First-principles data

PBEsol gives PdIrGeSi (space group Cmmm, no. 65) a unit-cell volume (16 atoms) of 231.3 Å³. r2SCAN+rVV10 predicts that Hf3ZrAu4In2 (space group Amm2) has a unit-cell volume of 790.1 Å³ and a number of formula units Z of 4. r2SCAN+D3(BJ) predicts that Zr$_3$TiSe$_8$ (space group R$\bar{3}$m, no. 166) has a unit-cell volume (hexagonal axes) of 911.8 Å³ and a number of formula units Z of 3. r2SCAN predicts that CsSc3F10 (space group Pmma) has a unit-cell volume of 415.2 Å³ and a number of atoms in the cell of 28. r2SCAN+rVV10 gives ordered ZrSe$_{1.5}$S$_{0.5}$ (space group Pm, no. 6) a unit-cell volume of 149.9 Å³ and a number of atoms in the cell of 6. PBEsol predicts that La5Ag4Cu (space group P4/mmm) has a unit-cell volume (10 atoms) of 256.8 Å³ and a volume per atom of 25.68 Å³. HSE06 predicts that SrNi$_2$Si (space group R$\bar{3}$m, no. 166) has a unit-cell volume (hexagonal axes, Z = 3) of 218.4 Å³ and a volume per atom of 18.20 Å³. PBE+D3(BJ) predicts that ordered MoS$_{1.5}$Se$_{0.5}$ (space group R3m, no. 160) has a unit-cell volume (hexagonal axes, 18 atoms) of 320.0 Å³.